Computed values

According to r²SCAN with spin–orbit coupling, Co2 Fe4 Ge1 Si1 (P-4m2) has a magnetocrystalline anisotropy constant of 0.050 MJ/m³, a magnetocrystalline anisotropy (MCA) of 0.0046 meV per magnetic atom and a spin magnetization of 1.45 T. At the r²SCAN level, La1 Sc1 Si1 (P4/nmm) shows an interband contribution to ε_2 at 0.5 eV of 17, an interband contribution to ε_2 at 0.75 eV of 19, an interband contribution to ε_2 at 1 eV of 19, an interband contribution to ε_2 at 1.25 eV of 14, an interband contribution to ε_2 at 1.5 eV of 13 and an interband contribution to ε_2 at 2 eV of 18. At the r²SCAN+rVV10 level, Bi1 Ca4 I1 Te2 (I4/mmm) shows a ΔE_hull of 16 meV atom⁻¹, an atomization energy per atom of 3.87 eV atom⁻¹, a D_calc of 4.74 g/cm3 and a formation energy E_f calculated with spin–orbit coupling (SOC) of -1.623 eV atom⁻¹. According to r²SCAN, Al1 Ge1 Mn6 (P-6m2) (remark: not the ground state) has a total magnetic moment per atom of 2.57 μ_B/atom. At the r²SCAN level, L21 Rh2MnGe shows a shear modulus of 65 GPa and a modulus of elasticity in tension of 178 GPa. At the r²SCAN level, Au1 Rh2 Zr3 (P4/mmm) shows a computed band-gap energy (incl. SOC) of 0.00 eV. According to r²SCAN+rVV10, Au1 La1 Sr1 Te3 (Pnma) has a Sr-site V_zz of -1.99 ×10²¹ V/m², a η of the EFG at Sr of 0.65, a Sr NQCC (absolute value) of 14.6 MHz, a highest ν_NQR(Sr) of 2.35 MHz and a η of the EFG at La of 1. At the r²SCAN level, Si2 Ti1 Zr1 (Pmn21) shows a DOS at E_F of 0.24 per eV per atom. At the r²SCAN+rVV10 level, Ce1 I6 Pu2 (C2/m) shows an energy of exfoliation of 12.8 meV/Å², a per-atom exfoliation energy of 68 meV atom⁻¹, an exfoliation energy from a more stable stacking of 13.3 meV/Å² and a N(E_F) of the monolayer of 0.76 per eV per atom. At the r²SCAN shifted to the HSE06 gap level, Ag3 O7 P2 (Imma) shows a RI at 589 nm (along a) of 1.42, a n (E ∥ b, λ = 589 nm) of 1.52 and a refractive index n_c at 589 nm of 0.62. At the r²SCAN+rVV10 level, Ag3 Se4 Si1 (I-42m) shows a CIELAB lightness L* of 47, an a* coordinate in CIELAB color space of -3, a yellowness (b*) of -12 and a C* of 13. According to r²SCAN, Co4 La11 Mg9 (Cmmm) has a total magnetic moment per atom of 0.14 μ_B/atom. At the r²SCAN+rVV10 level, Ba3 F3 Se1 (R-3) shows an rms atomic displacement of barium per Cartesian direction at 0 K of 0.040 angstrom, an rms atomic displacement of selenium per Cartesian direction at 0 K of 0.045 angstrom and an rms atomic displacement of fluorine per Cartesian direction at 0 K of 0.071 angstrom. At the r²SCAN+rVV10 level, Y5As4Te (Immm) shows a real part of the dielectric constant at a wavelength of 633 nm of 10 and an imaginary part of the dielectric function at 633 nm of 6.4. According to r²SCAN with spin–orbit coupling, Ca1 Mg1 Te2 (R-3m) has a 900 K thermoelectric power (TEP) without doping of -327 μV K⁻¹. According to r²SCAN+U shifted to the HSE06 gap, Ba5 Mn4 O21 Y8 (I4/m) has a n_∞ of 2.00, a clamped-ion dielectric permittivity ε(∞) of 3.99, a refractive index at 589 nm of 2.04, a birefringence in the long-wavelength limit of 0.025, an optical birefringence at 589 nm of 0.029 and an Abbe coefficient of 34.